Computed values

1. ZnSe2O5 (zinc diselenite) [C2/c, No. 15]: DFT (PBEsol) cell volume 423.1 Å³, number of formula units Z 4, volume per atom 13.22 Å³
2. O8 Si2 Ti1 Zr1 [Imm2, No. 44]: MACE-MPA-0 (machine-learned potential) cell volume 239.3 Å³, number of formula units Z 2
3. Al6 B1 N8 Sc1 [P3m1, No. 156]: HSE06 hybrid DFT cell volume (Z = 1) 164.9 Å³
4. BaYIr4 [F-43m]: r2SCAN meta-GGA cell volume (Z = 4) 455.8 Å³
5. Al2 Mg1 O8 Sc2 Zn1 [Imm2, No. 44]: SevenNet-l3i5 (machine-learned potential) cell volume 307.9 Å³, number of formula units Z 2
6. Y2LuScO6 [R3]: DFT (PBE) cell volume (hexagonal axes, Z = 3) 409.3 Å³
7. Mo1 N1 Zr1 [P4/nmm, No. 129]: DFT (PBEsol) cell volume (6 atoms) 79.04 Å³
8. CuThNS [P4/nmm]: r2SCAN+rVV10 cell volume (Z = 2) 133.1 Å³
9. zinc-blende GaN [F-43m]: vdW-DF-C09 cell volume (Z = 4) 92.63 Å³
10. Sr3TaNbO8 [R3m]: AM05 cell volume (hexagonal axes) 605.7 Å³, number of atoms in the cell 39
11. Nb1 S4 Te4 W3 [Pm, No. 6]: PBE+D3(BJ) cell volume (12 atoms) 253.3 Å³
12. Ge3 S4 Sn1 [Pm, No. 6]: rVV10 cell volume 184.8 Å³, number of formula units Z 1
13. dhcp palladium: EAM (force field) cell volume (4 atoms) 59.10 Å³
14. Mo3CAs [Cmcm]: r2SCAN meta-GGA cell volume 272.9 Å³, number of formula units Z 4
15. Cu1 In4 Pd1 [P4/mmm, No. 123]: r2SCAN meta-GGA cell volume (Z = 1) 127.6 Å³
16. Al6 Hf1 Sc2 Zr3 [Imm2, No. 44]: r2SCAN meta-GGA cell volume 459.0 Å³, number of atoms in the cell 24
17. Al8 Pb1 [I4/mmm, No. 139]: PET-MAD-S 1.6 (machine-learned potential) cell volume 320.3 Å³, number of formula units Z 2
18. SrCo2P2 [I4/mmm]: PET-OMat-S (machine-learned potential) cell volume 165.8 Å³, number of atoms in the cell 10, volume per atom 16.58 Å³
19. LuTaS4 [P-4m2]: SevenNet-0 (machine-learned potential) cell volume (Z = 1) 120.0 Å³
20. Hf2 In1 K2 N3 O2 [R-3m, No. 166]: HSE06 hybrid DFT cell volume (hexagonal axes) 422.7 Å³, number of atoms in the cell 30, volume per atom 14.09 Å³
21. Pd2In3Al [Cmmm]: DFT (PBEsol) cell volume 488.1 Å³, number of formula units Z 4
22. Ge1 Li1 N1 O1 [R-3, No. 148]: DFT (PBEsol) cell volume (hexagonal axes, 72 atoms) 953.7 Å³, volume per atom 13.25 Å³
23. LiMgPtGa [P63mc]: r2SCAN+rVV10 cell volume (8 atoms) 131.6 Å³
24. TlBi [Pm-3m]: HSE06 hybrid DFT cell volume (2 atoms) 60.50 Å³